compound & space group & method & formation energy from the elements [eV atom⁻¹] \\
\hline
Nb12As3P & Fm-3 & PET-MAD-S 1.6 (machine-learned potential) & -0.46 \\